compound & symmetry & case & functional & remark & result \\
\hline
ordered ZrI0.5Cl0.5Br2 & Pm, monoclinic & - & rVV10 & - & mean density of states in a window of roughly ±0.4 eV centred on EF 0.630 states/eV per atom; polycrystalline shear modulus in the Voigt-Reuss-Hill approximation 8.97 GPa; polycrystalline Young's modulus (Hill) 22.59 GPa; Γ-point frequency of the computational cell's topmost phonon branch 286.3 1/cm; ΔE_mix vs. Ama2 ZrIBr2 and Ama2 ZrClBr2 2.402 meV atom⁻¹; Voigt-Reuss-Hill Poisson ratio ν_VRH 0.260 \\
YSc4Pd5 & P4/mmm & Au substituting for Pd (site 2 of 3), 1 in 20 & MS-PBEl & - & mean density of states in a window of roughly ±0.4 eV centred on EF 0.598 states/eV per atom \\
HfTi5N6 & P4/mmm, tetragonal & O-for-N substitution (site 3 of 4), 1 out of 24 & HSE06 & - & mean density of states in a window of roughly ±0.4 eV centred on EF 0.320 states/eV per atom \\
SrPt5 & P6/mmm & neutral Pt vacancy (8-fold site), 36-atom cell & HSE06 & - & mean density of states in a window of roughly ±0.4 eV centred on EF 0.526 states/eV per atom \\
CuRh2O4 & Fd-3m & S substituting for O, 1 in 16 & PBEsol & doubtful: the cells may be in different spin or electronic states, so their differences needn't come from the stated change & mean density of states in a window of roughly ±0.4 eV centred on EF 0.858 states/eV per atom \\
NbRhPtPd & P4mm, tetragonal & at the lattice parameters of CrRhPtPd & PBEsol & - & mean density of states in a window of roughly ±0.4 eV centred on EF 0.813 states/eV per atom \\
BaAlGe & P-6m2, hexagonal & neutral Ba vacancy, supercell of 24 atoms & AM05 & - & mean density of states in a window of roughly ±0.4 eV centred on EF 0.482 states/eV per atom \\
TaNbCu3Al3 & P4mm, tetragonal & neutral Al-on-Nb antisite, supercell of 32 atoms & HSE06 & - & mean density of states in a window of roughly ±0.4 eV centred on EF 0.341 states/eV per atom \\
ScNi2Ga & Fm-3m & Hf substituting for Sc, 1 in 8 & r²SCAN & - & mean density of states in a window of roughly ±0.4 eV centred on EF 0.625 states/eV per atom \\
tantalum(IV) selenide & R-3m, rhombohedral & - & r2SCAN+D3(BJ) & - & mean density of states in a window of roughly ±0.4 eV centred on EF 0.471 states/eV per atom \\
Sn5SiGe6 & P3m1 & - & LDA & - & mean density of states in a window of roughly ±0.4 eV centred on EF 0.079 states/eV per atom \\
ordered La3Al0.5In0.5C & Fm-3m, cubic & - & AM05 & - & mean density of states in a window of roughly ±0.4 eV centred on EF 0.801 states/eV per atom \\
SmBiO2Br2 & P4mm, tetragonal & 1/1 superlattice & rev-vdW-DF2 & doubtful: the average over energy may be far from the value at the Fermi level itself, and can even change the other way & mean density of states in a window of roughly ±0.4 eV centred on EF 1.080 states/eV per atom \\
Ta7VCr2Mn2 & I4mm, tetragonal & - & PBEsol & - & mean density of states in a window of roughly ±0.4 eV centred on EF 0.804 states/eV per atom; ΔE_mix vs. P4/mmm V4CrMn and P4/mmm Ta4CrMn 24.62 meV atom⁻¹ \\
Ca2RhPt3 & R-3m, rhombohedral & Ir-for-Pt substitution, 1 out of 12 & r2SCAN+D3(BJ) & - & mean density of states in a window of roughly ±0.4 eV centred on EF 0.436 states/eV per atom \\
CMo2 & P-3m1, trigonal & - & PBEsol & - & mean density of states in a window of roughly ±0.4 eV centred on EF 0.520 states/eV per atom; Γ-point frequency of the computational cell's topmost phonon branch 676.1 1/cm \\
Sc2Cu2In & P4/mbm, tetragonal & - & r²SCAN & doubtful: the k-mesh, or the interpolation on it, may be too coarse & mean density of states in a window of roughly ±0.4 eV centred on EF 0.649 states/eV per atom \\
Nb4ZnAlC2 & P-6m2, hexagonal & neutral Nb vacancy (site 1 of 2), supercell of 32 atoms & LDA & - & mean density of states in a window of roughly ±0.4 eV centred on EF 0.445 states/eV per atom \\
BaLa4FeCu4O13 & P4/m, tetragonal & neutral O vacancy (next to 2 Fe), supercell of 46 atoms & r²SCAN & - & mean density of states in a window of roughly ±0.4 eV centred on EF 0.178 states/eV per atom; spin polarization P close to the Fermi level -22.00 %; maximum site-projected spin moment 3.442 μB \\
Fe4Co6MnPd5 & P-1, triclinic & - & PBEsol & - & mean density of states in a window of roughly ±0.4 eV centred on EF 1.079 states/eV per atom; spin polarization P close to the Fermi level -51.63 %; maximum site-projected spin moment 3.338 μB \\
Sc2Os3Co & R-3m, rhombohedral & - & HSE06 & - & mean density of states in a window of roughly ±0.4 eV centred on EF 0.490 states/eV per atom; spin polarization P close to the Fermi level -23.84 %; maximum site-projected spin moment 1.832 μB \\
YPd7Si2 & I4/mmm, tetragonal & neutral O interstitial, supercell of 30 atoms & PBEsol & - & mean density of states in a window of roughly ±0.4 eV centred on EF 0.286 states/eV per atom \\
Hf3NbMo2N6 & R3, rhombohedral & - & AM05 & - & mean density of states in a window of roughly ±0.4 eV centred on EF 0.284 states/eV per atom \\
AlB2-type niobium diboride & - & - & PBEsol & - & mean density of states in a window of roughly ±0.4 eV centred on EF 0.336 states/eV per atom; Drude plasma energy ħω_p averaged over directions 8.505 eV; intraband plasma frequency ωp (E ∥ ab) 8.373 eV; Drude plasma energy ħω_p along the c axis 8.765 eV; (ρλ)_avg over directions 6.045 10⁻¹⁶ Ω m²; basal-plane ρλ 6.160 10⁻¹⁶ Ω m² \\